| Compound | Symmetry | System | Method | Surface IP [eV] |
|---|---|---|---|---|
| Ba2CdTeO6 | Fm-3m | (110) face, 11.8 Å thick film | r2SCAN+D3(BJ)-ATM | 5.94 |